Crystal, Space group, Theory, Hyperbolic window width [eV], Interband ε_2 averaged over 800–2500 nm
LaPt2CuGa, I-4m2, r2SCAN meta-GGA, 0.00, 36
Sr3Cu4Ge4, Immm, r2SCAN meta-GGA, 0.09, 24
La4PdZn3, P4/mmm, r2SCAN meta-GGA, 0.00, 39
MgRh5Al4, P4/mmm, r2SCAN meta-GGA, 0.00, 24
CaIn4Sn, Cmcm, r2SCAN meta-GGA, 0.00, 83
MgZr2, Cmcm, r2SCAN meta-GGA, 0.00, 46
HfMoGa, Imma, r2SCAN meta-GGA, 0.00, 34
Zn8GaAl6, P-3, r2SCAN meta-GGA, 0.00, 113
TaCu2Zn, P4mm, r2SCAN meta-GGA, 0.00, 35
Au4SnSb3, Imm2, r2SCAN meta-GGA, 0.00, 48
Ti5TaN6, C2/m, r2SCAN meta-GGA, 0.00, 11
YIr2Ga3, Cmcm, r2SCAN meta-GGA, 0.00, 29